Simulation summary

compound	symmetry	functional	resistivity times mean free path along worst axis [×10⁻¹⁶ Ω m²]
parkerite-type Rh$_{3}$Bi$_{2}$S$_{2}$	-	r2SCAN	61.1
NiAs-type CoAs	-	r2SCAN	14.0
tetragonal Ca$_{2}$Ni$_{7}$GaP$_{3}$	#119	r2SCAN	160
orthorhombic Mg$_{3}$HfPt$_{4}$	#51	r2SCAN	23.6
Ca3CuIn3Sn2	P-62m	r2SCAN	40.3
orthorhombic BaPd$_{2}$Ga$_{2}$Al	#63	r2SCAN	23.4
tetragonal Li4RhPdTl2	P-4m2, no. 115	r2SCAN	13.6
monoclinic TiMnSi$_{4}$	#3	r2SCAN	51.8